Calculated properties

YCoAlGa (Cmc21) by hybrid DFT (HSE06) -> cell volume (Z = 4) 276.6 Å³
C15 ScAl₂ (#227) by DFT (r2SCAN) -> cell volume 431.3 Å³, number of atoms in the cell 24
YIn(BO₃)₂ (#148) by DFT (r2SCAN) -> cell volume (hexagonal axes) 335.4 Å³, number of atoms in the cell 30
SrRu₂SiP (#107) by PET-MAD-S 1.6 (machine-learned potential) -> cell volume (10 atoms) 183.6 Å³
Li3RhO4 (Cmmm) by revPBE0 -> cell volume (Z = 2) 143.3 Å³
CaPbHf₂O₆ (calcium lead hafnium oxide) (#44) by DFT (r2SCAN) -> cell volume 267.8 Å³, number of atoms in the cell 20, volume per atom 13.39 Å³
W-Pt-Cu-Zn compound WPtCuZn (#216) by GAM -> cell volume (Z = 4) 234.3 Å³
In₃Ga₄PAs₆ (#160) by DFT (PBEsol) -> cell volume (hexagonal axes, Z = 3) 1036 Å³, volume per atom 24.66 Å³
Mo-Fe-Co-Ga compound MoFeCo₄Ga₂ (#141) by DFT (r2SCAN) -> cell volume (32 atoms) 384.3 Å³, volume per atom 12.01 Å³
Ba₄AlGaTe₈ (barium aluminum gallium telluride) (#6) by DFT (PBEsol) -> cell volume 493.3 Å³, number of atoms in the cell 14
V₃B₂ (vanadium boride) (#127) by DFT (r2SCAN) -> cell volume 98.01 Å³, number of atoms in the cell 10, volume per atom 9.801 Å³
Pd-Cu-Sn compound PdCuSn₆ (#2) by hybrid DFT (HSE06) -> cell volume 190.9 Å³, number of atoms in the cell 8, volume per atom 23.86 Å³
ordered Sc₀.₅Al₀.₅N (#164) by DFT (LDA) -> cell volume (12 atoms) 114.5 Å³, volume per atom 9.545 Å³
Ni2AlGa (P4/mmm) by r2SCAN+rVV10 -> cell volume (4 atoms) 46.91 Å³, volume per atom 11.73 Å³
Pt-Ga-Al compound Pt₉GaAl₂ (#123) by DFT (r2SCAN) -> cell volume 177.4 Å³, number of formula units Z 1, volume per atom 14.78 Å³
W₂MoPtTe₈ (tungsten molybdenum platinum telluride) (#6) by r2SCAN+D3(BJ) -> cell volume 310.5 Å³, number of atoms in the cell 12